First-principles data

## Se-As glass (5 at.% As, balance Se)
r2SCAN+rVV10 results
remark: a learned potential made the glass; this method failed its lab check; its conductivities tend to be low
κAF at 100 K: 0.124 W m⁻¹ K⁻¹
κAF at 150 K: 0.130 W m⁻¹ K⁻¹
κAF at 200 K: 0.132 W m⁻¹ K⁻¹
κAF at 250 K: 0.133 W m⁻¹ K⁻¹
κAF at 400 K: 0.135 W m⁻¹ K⁻¹
κAF at 500 K: 0.135 W m⁻¹ K⁻¹

## Sc2SeTe (R-3m)
AM05 results
calculated VBM–CBM gap: 0.0 eV

## C21H14F2O2 (P-1)
r2SCAN+rVV10 results
effective hole mass 3° away from the [1−10] direction: 1.4 m₀
effective hole mass 17° away from the [11−1] direction: 24 m₀
effective hole mass 20° away from the [111] direction: 47 m₀

## SrTa11Si24 (C2)
r2SCAN meta-GGA results
net magnetization: 0.0 Bohr magnetons per atom

## InAlSb2 (P-4m2), Al_{In}, under the most favorable growth conditions for the defect
r2SCAN+rVV10 with HSE06 band edges results
ΔHf (EF = E_VBM + Eg/2): 0.01 eV

## K2NaGaP2 (Ibam), p-type transport
r2SCAN with spin–orbit coupling results
maximum power factor divided by relaxation time at room temperature: 19 ×10¹⁰ W/(m K² s)
maximum power factor divided by relaxation time at 600 K: 28 ×10¹⁰ W/(m K² s)
maximum power factor divided by relaxation time at 900 K: 34 ×10¹⁰ W/(m K² s)

## ZrCo4Zn (111) surface (F-43m), terminated by 3 Co, with Zr beneath
r2SCAN meta-GGA results
work function: 4.7 eV

## C6H12O2 (P-1), V_{H}, atomic position 2i: 0.13, 0.22, 0.2
r2SCAN+rVV10 with HSE06 band edges results
no. of unpaired electrons for defect charge +1: 0.00
no. of unpaired electrons for defect charge 0: 1
no. of unpaired electrons for defect charge -1: 0.00

## Sr2BiNiO6 (I4/m), at 300 K
r2SCAN+U results
50% thermal conductivity accumulation frequency at 100 nm grain size: 75 cm-1
90% thermal conductivity accumulation frequency at 100 nm grain size: 307 cm-1

## 3C-SiC (F-43m), interstitial Cu
the study of a defect (r2SCAN, against HSE06's band edges) results
formation energy of the defect with the Fermi level at mid-gap, under growth conditions that favour it: 4.26 eV
interstitial incorporation energy of copper from its elemental phase, with the Fermi level at the centre of the band gap: 4.26 eV

## YOs2Si2 (100) surface (I4/mmm), thickness t = 6.2 Å
vdW-DF3-opt1 results
work function: 4.6 eV

## delta′-SrSiO3, at T = 600 K
r2SCAN meta-GGA results
phonon thermal conductivity (κph): 1.4 W m⁻¹ K⁻¹
lattice thermal conductivity κ_pure of isotopically pure material: 1.4 W m⁻¹ K⁻¹
κL at 100 nm grain size: 1.3 W m⁻¹ K⁻¹
lattice thermal diffusivity: 0.52 mm²/s
volumetric heat capacity at constant volume: 2.69 MJ/(m³ K)
anharmonic phonon linewidth as a percentage of phonon frequency (weighted by heat capacity): 5.0

## CdZn3S4 (P-43m)
r2SCAN meta-GGA results
largest principal value of the r2SCAN BTE lattice thermal conductivity tensor at room temperature: 14.97 W m⁻¹ K⁻¹

## Pb4As3 (R-3m), (0001) surface
r2SCAN+rVV10 results
γ_surf: 0.3 J/m^2

## Zn8SeTe7 (P-42m)
Stillinger-Weber (force field) results
G_VRH: 22.45 GPa
Hill-averaged Young's modulus: 59.56 GPa
C11: 81.09 GPa
C12: 44.42 GPa
C13: 45.35 GPa
C33: 81.58 GPa

## Au4Zn3Al (I4/mmm)
r2SCAN meta-GGA results
density of states at the Fermi level with spin-orbit coupling: 0.22 per eV per atom